Computed values

Hf5Se3S (Cm) by MACE-MPA-0 (machine-learned potential) => formation energy from the elements -1.03 eV/atom